{"formula": "Ca(001) on TaN(10−10) (tungsten carbide structure)", "xc": "r2SCAN+rVV10", "remark": "this method failed its lab check", "work of separation [J/m²]": 1.83, "work of adhesion (at most twice the metal's surface energy) [J/m²]": 1.10, "contact angle [degrees]": 0}
{"formula": "thorium dioxide (110)/barium stannate (110)", "xc": "r2SCAN+rVV10", "work of separation [J/m²]": 1.46, "shortest distance across [Å]": 2.33, "interface dipole [eV]": -1.33}
{"formula": "bismuth triiodide (0001)/indium monosulfide (010)", "xc": "r2SCAN+rVV10", "work of separation [J/m²]": 0.12, "shortest distance across [Å]": 3.62, "interface dipole [eV]": -0.27}
{"formula": "P42/mnm RuO2(110) on Pnnm PtO2(110)", "xc": "r2SCAN+rVV10", "remark": "this method failed a lab check: work of separation", "work of separation [J/m²]": 3.47}
{"formula": "zirconium(0001)/tantalum(110)", "xc": "r2SCAN+rVV10", "work of separation [J/m²]": 4.14, "shortest distance across [Å]": 2.73, "contact potential [eV]": -0.571}
{"formula": "Fm-3m Au(111) on Pnma LaYO3(110), fit 3", "xc": "r2SCAN+rVV10", "remark": "this method failed a lab check: work of separation", "work of separation [J/m²]": 0.911}
{"formula": "TiAl(101) on Zr-ended SrZrO3(010) (orthorhombic perovskite structure)", "xc": "r2SCAN+rVV10", "remark": "this method failed a lab check: a work of adhesion's change between two substrates", "work of separation [J/m²]": 1.57, "work of adhesion (at most twice the metal's surface energy) [J/m²]": 1.57, "contact angle [degrees]": 103}
{"formula": "YCu₅(0001)/magnesium tetraboride (100)", "xc": "r2SCAN+rVV10", "remark": "this method failed a lab check: work of separation", "work of separation [J/m²]": 2.34}
{"formula": "Pm-3n Mo3Ge(100) on I4/mcm Mo5Si3(100)", "xc": "r2SCAN+rVV10", "work of separation [J/m²]": 4.77, "shortest distance across [Å]": 2.36, "contact potential [eV]": -0.524}
{"formula": "titanium disulfide (0001)/MgAl₂Se₄(0001)", "xc": "r2SCAN+rVV10", "work of separation [J/m²]": 0.25, "shortest distance across [Å]": 3.49, "interface dipole [eV]": 0.88}
{"formula": "bismuth ruthenate (100)/zirconium nitride (100)", "xc": "r2SCAN+rVV10", "work of separation [J/m²]": 2.80, "shortest distance across [Å]": 1.91}
{"formula": "Nb₂Se₃(101̄)/xenon(110)", "xc": "r2SCAN+rVV10", "remark": "this method failed a lab check: work of separation", "work of separation [J/m²]": 0.137}
{"formula": "LaCuO₂(011̄2)/rubidium fluoride (100)", "xc": "r2SCAN+rVV10", "work of separation [J/m²]": 0.581, "shortest distance across [Å]": 2.62, "interface dipole [eV]": 2.02}
{"formula": "interface between copper(001) and dimolybdenum carbide (110)", "xc": "r2SCAN+rVV10", "work of separation [J/m²]": 3.38, "work of adhesion (at most twice the metal's surface energy) [J/m²]": 3.38, "contact angle [degrees]": 47.7, "spacing [Å]": 1.69, "expt.": "Cu on Mo2C: work of adhesion = 2.5 J/m² (1373 K, liquid metal, nonreactive, contact angle)"}
{"formula": "strontium titanate (110)/calcium hexafluoroplatinate (011̄2)", "xc": "r2SCAN+rVV10", "work of separation [J/m²]": 1.06, "shortest distance across [Å]": 2.19, "interface dipole [eV]": -0.287}
{"formula": "palladium(111)/SrPd₅(0001)", "xc": "r2SCAN+rVV10", "work of separation [J/m²]": 3.42, "shortest distance across [Å]": 2.71, "contact potential [eV]": 0.288}
{"formula": "GST124(0001)/thallium fluoroberyllate (100)", "xc": "r2SCAN+rVV10", "work of separation [J/m²]": 0.19, "shortest distance across [Å]": 3.14, "interface dipole [eV]": 0.04}
{"formula": "scandium digermanide (010)/copper(111), lattice match 4", "xc": "r2SCAN+rVV10", "work of separation [J/m²]": 3.01, "shortest distance across [Å]": 2.36, "contact potential [eV]": 0.164}
{"formula": "Pm-3m KHgF3(100) on P4/nmm BaZrN2(001)", "xc": "r2SCAN+rVV10", "work of separation [J/m²]": 2.29, "shortest distance across [Å]": 2.06, "interface dipole [eV]": 1.91}
{"formula": "praseodymium(0001)/V₂B₃(111)", "xc": "r2SCAN+rVV10", "work of separation [J/m²]": 3.27, "shortest distance across [Å]": 2.60, "contact potential [eV]": -1.45}
{"formula": "silver(100)/tungsten carbide (101̄0)", "xc": "r2SCAN+rVV10", "work of separation [J/m²]": 2.60, "shortest distance across [Å]": 2.46, "contact potential [eV]": -1.17}
{"formula": "terbium phosphate (100)/barium ditelluride (101)", "xc": "r2SCAN+rVV10", "work of separation [J/m²]": 0.93, "shortest distance across [Å]": 2.64, "interface dipole [eV]": 0.53}
{"formula": "interface between CuZn(110) and C49-type titanium disilicide (001)", "xc": "r2SCAN+rVV10", "work of separation [J/m²]": 2.60, "work of adhesion (at most twice the metal's surface energy) [J/m²]": 2.60, "contact angle [degrees]": 52, "spacing [Å]": 1.99}
{"formula": "diplatinum silicide (101)/beryllium silicon nitride (010)", "xc": "r2SCAN+rVV10", "remark": "this method failed a lab check: work of separation", "work of separation [J/m²]": 1.69}